- Ba3Ra2Br10 (Amm2): r2SCAN+rVV10 cell volume 1035 Å³, number of formula units Z 2
- AlPtEr (P-62m): PBE cell volume 175.8 Å³, number of formula units Z 3, volume per atom 19.53 Å³
- Bi2Sr2Ba2O (I4/mmm): MACE-MPA-0 (machine-learned potential) volume of the conventional unit cell 503.3 Å³, number of atoms in the cell 14
- CeCoGe (P4/nmm): r2SCAN volume of the unit cell 117.5 Å³, number of atoms in the cell 6, volume per atom 19.59 Å³
- hexagonal Pd2Ge (P-62m): HSEsol unit cell volume 130.3 Å³, number of formula units Z 3
- ZnAu2Cu (Fm-3m): r2SCAN unit cell volume 240.2 Å³, number of formula units Z 4
- MgSb5 (P63/mcm): r2SCAN+rVV10 volume of the unit cell (Z = 2) 337.9 Å³, volume per atom 28.16 Å³
- CrV2Nb3 (P2/m): PBEsol volume of the conventional unit cell (Z = 1) 89.63 Å³, volume per atom 14.94 Å³
- V2FeGa (Ama2): PET-OMat-S (machine-learned potential) unit cell volume (16 atoms) 203.1 Å³, volume per atom 12.69 Å³
- Hf2N2S (Immm): HSE06 unit cell volume (10 atoms) 163.8 Å³
- Zn2OS (I-42d): PET-MAD-S 1.6 (machine-learned potential) unit-cell volume (Z = 4) 243.1 Å³
- GaCoRuGe (F-43m): r2SCAN+rVV10 volume of the unit cell (Z = 4) 201.2 Å³, volume per atom 12.57 Å³
- PtTiSF6 (C2221): r2SCAN+U+rVV10 volume of the unit cell 1938 Å³, number of formula units Z 16
- Ir7Rh3 (C2/m): PET-OMat-S (machine-learned potential) unit cell volume (Z = 2) 287.1 Å³, volume per atom 14.35 Å³
- NiPtCo2 (Cmmm): PET-OMat-S (machine-learned potential) volume of the unit cell (8 atoms) 98.20 Å³
- CdGePCl (P3m1): LDA unit cell volume (8 atoms) 163.7 Å³
- CuRb2F4 (Cmce): r2SCAN+U conventional cell volume 476.8 Å³, number of formula units Z 4
- SrMg2PAs (P3m1): PBEsol volume of the conventional unit cell (5 atoms) 118.4 Å³
- Sn2Ir2TiHfLi2 (P-4m2): r2SCAN unit cell volume (8 atoms) 128.2 Å³, volume per atom 16.03 Å³
- SnPbO2 (P4/nmm): PBE+D3(BJ) unit cell volume 151.7 Å³, number of atoms in the cell 8
- GaAlAg2S4 (I-4): PBEsol unit cell volume 332.7 Å³, number of atoms in the cell 16, volume per atom 20.79 Å³
- Ge2ZrTiO6 (Pm): HSE06 unit cell volume 133.1 Å³, number of atoms in the cell 10
- KNa7Ba4Mg4(PO4)8 (P1): r2SCAN cell volume V 695.0 Å³, number of formula units Z 1
- IrUSi2 (Immm): PBEsol volume of the conventional unit cell 547.0 Å³, number of formula units Z 8, volume per atom 17.10 Å³